MACE-MPA-0 (machine-learned potential) run on rock-salt BaTe (Fm-3m) finished: cell volume V (Z = 4) = 355.3 Å³